Computed values

At the r2SCAN+rVV10 level, Sr8PtN4 [R-3m] shows a bulk modulus of 37 GPa.
At the r2SCAN level, La21Mn8Si7C12 [Fm-3m] shows a bulk modulus of 67 GPa.
At the r2SCAN+rVV10 level, C14H16 [P-1] shows a bulk modulus of 11 GPa.
At the r2SCAN level, CoRuP2 [P21/m] shows a bulk modulus of 209 GPa.